Calculated properties

[r2SCAN+rVV10] NaAu(CN₃S₂)₂·3H₂O (space group No. 2): stiffness coefficient c24 = 4.0 GPa, stiffness coefficient c25 = 0.7 GPa, stiffness coefficient c26 = -0.9 GPa, stiffness coefficient c34 = -4.3 GPa, stiffness coefficient c35 = -2.7 GPa, stiffness coefficient c36 = -0.4 GPa
[DFT-r2SCAN] Ag₈SeF₆ (space group No. 148) (remark: elastically unstable): stiffness coefficient c15 = -4.9 GPa